PbMgBr4 in P2/m by r²SCAN shifted to the HSE06 gap + spin-orbit coupling => refractive index at 589 nm (at 13° from a) 2.09, refractive index at 589 nm (along b) 2.16, refractive index at 589 nm (at 11° from c) 2.27
a-Ge19Te12Se47S22 by r²SCAN with HSE06's shift (remark: a learned potential made the glass) => refractive index at 1550 nm 2.513
Hf2Ni in #12 by DFT-r2SCAN => field gradient Vzz (Ni) 7.30 ×10²¹ V/m², field gradient's asymmetry (Ni) 0.43, quadrupole coupling size (Ni) 28.6 MHz, highest NQR line (Ni) 14.7 MHz
Ba2Pt4CuGe3 in #115 by WC => theoretical band gap 0.00 eV
LiLaS2 in #166 by PBE0-1/3 => theoretical smallest direct gap 4.956 eV
CsOsHBr6 in #2 by r²SCAN+rVV10 => mean electron effective mass 7.00 electron masses
Cu7Al in #225 by DFT-r2SCAN => formation energy -0.09 eV per atom
AgSiBO4 in #82 by DFT-r2SCAN => electron Frohlich coupling 1.83, electron polaron binding 146 meV, electron polaron mass 0.72 m_e, hole Frohlich coupling 6.46, mean longitudinal polar phonon 78 meV
CdInPSe in #160, electrons in the conduction band by r²SCAN + spin-orbit coupling => Seebeck coefficient at 300 K (doping 1e+18 per cm³) -185 μV/K, Seebeck coefficient at 300 K (doping 1e+19 per cm³) -59 μV/K
ordered Ta0.5Nb0.5VCr in #44, SL with (m, n) = (1, 1) by SevenNet-l3i5 (machine-learned potential) => elastic Debye temperature 332.7 K
Cs4WS5 in P21/m, start: HSE06 by G0W0 from HSE06 => least direct gap by G0W0 from HSE06 2.50 eV, excess of the least direct gap over the band gap by G0W0 from HSE06 0.06 eV
Sc4PtNi2Ga in #166 by HSE12s => volume 17.1 Å³ per atom
Mg6CdIn in #187 by DFT-r2SCAN => resistivity times mean free path along worst axis 14.1 ×10⁻¹⁶ Ω m²
SrPd4Ag in #216, neutral Ag-site vacancy (VAg), calculated in a cell of 24 atoms by DFT-r2SCAN => density of states within about 0.4 eV of the Fermi level 0.583 states/eV per atom
MnGa2PuO8 in Cmmm by r²SCAN shifted to the HSE06 gap => theoretical onset above band gap 0.24 eV, onset of direct absorption at 10 per μm 2.97 eV, direct absorption at 589 nm 0.91 per μm, efficiency of an ideal solar cell 0.5 μm thick by direct absorption 17.0 %
NbSeCl3 in #13, holes in the valence band by r²SCAN + spin-orbit coupling (remark: The undoped crystal's own electrons and holes change the coefficient by 10 μV/K or more up to 10¹⁹ per cm³ at 900 K, and the second set's often at heavier doping and lower temperature too. Those values hang on the gap, and on giving electrons and holes the same relaxation time. r2SCAN usually makes a gap too narrow. HSE06 gives these bands a gap of 1.81 eV) => Seebeck coefficient at 300 K (doping 1e+18 per cm³) 579 μV/K, Seebeck coefficient at 300 K (doping 1e+19 per cm³) 382 μV/K, Seebeck coefficient at 300 K (doping 1e+20 per cm³) 195 μV/K, Seebeck coefficient at 300 K (doping 1e+21 per cm³) 61 μV/K